Simulation summary

Calculations on a neutral Mo vacancy (V_Mo) (next to 3 Al, 10 Mo and 1 Ti) in TiMo6Al intermetallic (No. 12) (24 atoms per supercell, pure elements as reference) with LDA (remark: doubtful: it includes the strain energy of another functional's geometry) yield a formation energy of 3.3 eV.

Calculations on a neutral Sr vacancy (V_Sr) in strontium aluminum arsenide (Sr3Al2As4) (No. 15) (4e site (0, 0.1, 0.25), under Sr-rich conditions) with r2SCAN+rVV10 yield a formation energy of 4.5 eV.

Calculations on a neutral Fe vacancy (next to 8 Co) in Fe5Co4Ni (P4/m) (30-atom cell, from the pure elements) with PBEsol yield a formation energy of 1.7 eV.

Calculations on a neutral Zn vacancy (V_Zn) in Pd3CuZn intermetallic (No. 63) (30 atoms per supercell, pure elements as reference) with r2SCAN yield a formation energy of 2.5 eV.

Calculations on a neutral N vacancy (V_N) in indium gallium nitride (InGa7N8) (No. 8) (N-rich growth, Wyckoff site 4b at x = 0.02, y = 0.26, z = 0.18) with r2SCAN yield a formation energy of 2.6 eV.

With PBEsol, we obtain for a neutral Co antisite on the Re site (Co_Re) in barium cobalt rhenium oxide (Ba2CoReO6) (No. 225) (40 atoms per supercell, pure elements as reference) (remark: not the ground state; doubtful) a formation energy of 3.0 eV.

With r2SCAN+SOC, we obtain for a neutral Se vacancy (V_Se) (4-fold site) in lead cadmium zinc selenide (PbCdZn6Se8) (No. 111) (32 atoms per supercell, pure elements as reference) (remark: doubtful: it includes the strain energy of another functional's geometry) a formation energy of 3.1 eV.

With PET-MAD-S 1.6 (machine-learned potential), we obtain for a neutral Hf vacancy (site 1 of 3) in Hf3NbMo2N6 (R3) (48-atom cell, from the pure elements) a formation energy of 3.1 eV.